Calculated properties

Crystal	Space group	System	Method	r²SCAN adsorption energy E_ads of molecularly adsorbed N2 [eV]
tetragonal Ga4 Tm1 Zr1 (001)	I-4m2	-	r²SCAN	-0.93
TlPbCuAs2S5	P-1	(111) surface	r²SCAN	-0.06